With SevenNet-l3i5 (machine-learned potential), we obtain for In4AgNi (space group P4/mmm) a volume of the conventional unit cell (Z = 1) of 137.5 Å³ and a volume per atom of 22.92 Å³.